| compound | space group | theory | mean atomic volume [A^3/atom] |
|---|---|---|---|
| In4 Mg7 Sn1 | P-3m1, No. 164 | r²SCAN | 23.4 |